Simulation summary

SevenNet-0+D3(BJ) (machine-learned potential) predicts that AlInO₃ in R3c has a cell volume (hexagonal axes) of 309.8 Å³, a number of atoms in the cell of 30 and a volume per atom of 10.33 Å³.
DFT (PBEsol) gives Tl₄SbPBi₂ in I4̄ a unit cell volume (16 atoms) of 571.4 Å³.
r²SCAN+U predicts that Ti₂GeO₅ in P2₁/c has a volume of the unit cell (Z = 4) of 376.0 Å³ and a volume per atom of 11.75 Å³.
SCAN predicts that Al₄AgNi₂Ru in P4/mmm has a cell volume (8 atoms) of 103.2 Å³.
r²SCAN+rVV10 predicts that CeSnPN in R-3m has a volume of the unit cell (hexagonal axes) of 506.2 Å³ and a number of atoms in the cell of 24.
rVV10 predicts that C₆H₉GaF₃NO in P2₁/c has a volume of the unit cell of 813.1 Å³ and a number of formula units Z of 4.
EAM (force field) predicts that bcc titanium has a volume of the conventional unit cell (2 atoms) of 33.62 Å³ and a volume per atom of 16.81 Å³.
TPSS gives Ag₂Sc₃Cd in P4/mmm a unit cell volume (6 atoms) of 122.7 Å³.
vdW-DF-cx gives Cu2GaAlSe4 in I-42m a conventional cell volume of 354.0 Å³ and a number of formula units Z of 2.
r²SCAN+rVV10 predicts that KNaTiO3 in Cmcm has a unit cell volume (Z = 4) of 340.8 Å³.
DFT (PBEsol) gives cubic NbSrO₃ a unit cell volume (5 atoms) of 64.88 Å³.
r2SCAN meta-GGA predicts that barium metaplumbate in R3m has a cell volume V (hexagonal axes, 15 atoms) of 237.2 Å³.
HSE06+D3 gives InN₂H₅F₂ in Cm a volume of the conventional unit cell of 186.4 Å³ and a number of atoms in the cell of 20.
DFT (PBE) gives PtNbTi₂ in Fm3̄m a unit cell volume of 256.8 Å³ and a number of atoms in the cell of 16.
HSE06 hybrid DFT predicts that AlGa₂AsSe₃ in Cm has a unit cell volume (Z = 2) of 345.8 Å³.
r²SCAN+U gives LiHg2TiF6 in P-1 a volume of the conventional unit cell of 348.4 Å³ and a number of formula units Z of 2.
SevenNet-0 (machine-learned potential) gives TiSiO4 in Cmmm a unit cell volume of 111.9 Å³ and a number of atoms in the cell of 12.
r2SCAN meta-GGA predicts that Y₂SiC₂N₆ in C2/m has a cell volume V (22 atoms) of 293.4 Å³.
HSE06 hybrid DFT gives Al₄AgCu₃O₈ in R3̄m a unit cell volume (hexagonal axes) of 490.8 Å³ and a number of formula units Z of 3.
HSE06+D3(BJ) predicts that Sn₂TeSe₂S₄ in C2 has a volume of the unit cell (18 atoms) of 419.9 Å³ and a volume per atom of 23.33 Å³.
PET-OMat-S (machine-learned potential) predicts that In₂PAs in P3m1 has a unit cell volume of 112.1 Å³ and a number of atoms in the cell of 4.
r²SCAN+rVV10 predicts that HgYRbS₃ in P2₁/m has a volume of the conventional unit cell of 342.4 Å³, a number of atoms in the cell of 12 and a volume per atom of 28.53 Å³.
DFT (PBEsol) gives PbZnTi₂ in P4/mmm a unit cell volume of 69.13 Å³, a number of atoms in the cell of 4 and a volume per atom of 17.28 Å³.
vdW-DF gives MgCo₂Si in Fm3̄m a volume of the conventional unit cell (16 atoms) of 193.9 Å³ and a volume per atom of 12.12 Å³.